Calculated properties

According to r²SCAN+rVV10, trigonal NiRu₂ (P-3m1) has a resistivity times mean free path, ρλ (in the basal plane) of 3.905 10⁻¹⁶ Ω m² and a resistivity times mean free path, ρλ (along c) of 5.537 10⁻¹⁶ Ω m².
According to DFT (PBEsol), SrMgRh2Ge2 (P-3m1) has a resistivity times mean free path, ρλ (in the basal plane) of 10.96 10⁻¹⁶ Ω m², a resistivity times mean free path, ρλ (along c) of 29.37 10⁻¹⁶ Ω m², a Poisson's ratio (Hill average) of 0.259, a longitudinal speed of sound in a polycrystal of 4.637 km/s, a transverse speed of sound in a polycrystal of 2.646 km/s and an elastic Debye temperature of 328.1 K.
At the DFT (r2SCAN) level, Zr2ZnC (R-3m) shows a resistivity times mean free path, ρλ (in the basal plane) of 15.68 10⁻¹⁶ Ω m² and a resistivity times mean free path, ρλ (along c) of 30.61 10⁻¹⁶ Ω m².
According to DFT (PBEsol), hexagonal PtAu (P6₃/mmc) has a resistivity times mean free path, ρλ (in the basal plane) of 7.342 10⁻¹⁶ Ω m² and a resistivity times mean free path, ρλ (along c) of 12.31 10⁻¹⁶ Ω m².
At the DFT (r2SCAN) level, trigonal VW₂ (P-3m1) shows a resistivity times mean free path, ρλ (in the basal plane) of 9.497 10⁻¹⁶ Ω m² and a resistivity times mean free path, ρλ (along c) of 8.404 10⁻¹⁶ Ω m².
According to DFT (r2SCAN), rhombohedral LaAgZn₂ (R-3m) has a resistivity times mean free path, ρλ (in the basal plane) of 11.15 10⁻¹⁶ Ω m² and a resistivity times mean free path, ρλ (along c) of 17.01 10⁻¹⁶ Ω m².
At the r²SCAN+rVV10 level, rhombohedral Ti₂AlN (R3m) shows a resistivity times mean free path, ρλ (in the basal plane) of 12.62 10⁻¹⁶ Ω m², a resistivity times mean free path, ρλ (along c) of 18.82 10⁻¹⁶ Ω m² and an energy relative to the P63/mmc structure of 26.15 meV/atom.